{"compound": "Li3BiF6", "space_group": "P-1, #2", "method": "r2SCAN", "unit cell volume (20 atoms) [Å³]": 206.2, "volume per atom [Å³]": 10.31}
{"compound": "BaAl2Sn2O8", "space_group": "P-3, #147", "method": "rigid-ion Morse (force field)", "unit cell volume [Å³]": 222.3, "number of formula units Z": 1}
{"compound": "Pd5Ga2Ge", "space_group": "Pbam, #55", "method": "r2SCAN", "unit cell volume (16 atoms) [Å³]": 237.1}
{"compound": "CoCuO4", "space_group": "Cmmm", "method": "MACE-MPA-0 (machine-learned potential)", "unit cell volume (12 atoms) [Å³]": 114.1}
{"compound": "BaPbHfZrO6", "space_group": "I-4, #82", "method": "MACE-MPA-0 (machine-learned potential)", "unit cell volume [Å³]": 295.5, "number of formula units Z": 2}
{"compound": "InZn2Sn", "space_group": "Fm-3m, #225", "method": "LAK", "unit cell volume [Å³]": 367.4, "number of atoms in the cell": 16, "volume per atom [Å³]": 22.96}
{"compound": "Rh4AlSi3", "space_group": "R3, #146", "method": "r2SCAN", "unit cell volume (hexagonal axes) [Å³]": 313.9, "number of formula units Z": 3}
{"compound": "In3Cr2NiO6", "space_group": "C2/m, #12", "method": "PBEsol", "remark": "not the ground state", "unit cell volume [Å³]": 295.7, "number of formula units Z": 2}